Computed values

r2SCAN+rVV10 gives amorphous In68Si26Al6 oxide (remark: a learned potential made the glass) an optical relative permittivity ε_opt of 3.68 and a static dielectric constant of 13.0.
r2SCAN+rVV10 predicts that non-crystalline Si0.5K0.3P0.15Na0.05O1.55 (remark: a learned potential made the glass) has an optical relative permittivity ε_opt of 2.16 and a static dielectric constant of 5.69.
r2SCAN+rVV10 gives non-crystalline aluminum magnesium silicon boron oxynitride (Al0.43Mg0.23Si0.18B0.16O0.633N0.561) (remark: a learned potential made the glass) an optical relative permittivity ε_opt of 3.26 and a static dielectric constant of 8.48.
r2SCAN+rVV10 predicts that non-crystalline hafnium aluminum zirconium oxynitride (Hf0.8Al0.11Zr0.09O1.439N0.337) (remark: a learned potential made the glass) has an optical relative permittivity ε_opt of 4.82 and a static dielectric constant of 21.2.
r2SCAN+rVV10 predicts that amorphous La64Ti36 oxide (remark: a learned potential made the glass) has an optical relative permittivity ε_opt of 4.44 and a static dielectric constant of 24.9.
r2SCAN+rVV10 predicts that non-crystalline yttrium-silicon-oxygen (18.2 at.% Y, 18.2 at.% Si and 63.6 at.% O) (remark: a learned potential made the glass) has an optical relative permittivity ε_opt of 3.11 and a static dielectric constant of 11.0.
r2SCAN+rVV10 predicts that amorphous Sn56Hf23Al21 oxide (remark: a learned potential made the glass) has an optical relative permittivity ε_opt of 3.98 and a static dielectric constant of 15.5.
r2SCAN+rVV10 predicts that amorphous Si52La25Ba23 oxide (remark: a learned potential made the glass) has an optical relative permittivity ε_opt of 2.94 and a static dielectric constant of 11.3.
r2SCAN+rVV10 gives amorphous Ti50Hf25La25 oxide (remark: a learned potential made the glass) an optical relative permittivity ε_opt of 4.69 and a static dielectric constant of 23.6.
r2SCAN+rVV10 gives amorphous Si42S58 (remark: a learned potential made the glass) an optical relative permittivity ε_opt of 4.19 and a static dielectric constant of 5.63.
r2SCAN+rVV10 predicts that amorphous N55Si30B15 at 2.854 g/cm³ (remark: a learned potential made the glass) has an optical relative permittivity ε_opt of 4.19 and a static dielectric constant of 8.42.
r2SCAN+rVV10 gives non-crystalline Ta0.56Ti0.44O2.28 (remark: a learned potential made the glass) an optical relative permittivity ε_opt of 4.79 and a static dielectric constant of 23.8.